First-principles data

We ran HSE06, on the structure from r2SCAN on NaSmRhTaO6 (P21/m, #11) and found that its electronic contribution to the relative permittivity at the HSE06 level is 5.23.
We ran HSE06, on the structure from r2SCAN on GdTaO3 (Amm2, #38) and found that its electronic contribution to the relative permittivity at the HSE06 level is 6.32.
When CaSnTe2 (P4/mmm, #123) is calculated with HSE06, on the structure from r2SCAN+rVV10, the electronic contribution to the relative permittivity at the HSE06 level is 20.05.